Simulation summary

Within r²SCAN, YZnPO (space group R-3m) is found to have an average linear thermal expansion coefficient at 1000 K of 11.6 ppm/°C and an average linear thermal expansion coefficient at 1300 K of 11.6 ppm/°C.